DFT results

trigonal Ba3CaSn2O6 [P-3m1], mobile holes (h⁺) | r2SCAN+SOC | absolute Seebeck coefficient S(T = 900 K) at doping level N = 1e+18 cm⁻³: 638 μV K⁻¹ | absolute Seebeck coefficient S(T = 900 K) at doping level N = 1e+19 cm⁻³: 440 μV K⁻¹ | absolute Seebeck coefficient S(T = 900 K) at doping level N = 1e+20 cm⁻³: 249 μV K⁻¹ | absolute Seebeck coefficient S(T = 900 K) at doping level N = 1e+21 cm⁻³: 94 μV K⁻¹